| Compound | Symmetry | Method | Result |
|---|---|---|---|
| La₂Cu₂AlGa₅ | #38 | DFT (r2SCAN) | conventional cell volume 383.1 Å³; number of formula units Z 2 |
| LiVCl3 | C2/m | r2SCAN+U+rVV10 | conventional cell volume 414.4 Å³; number of atoms in the cell 20; volume per atom 20.72 Å³ |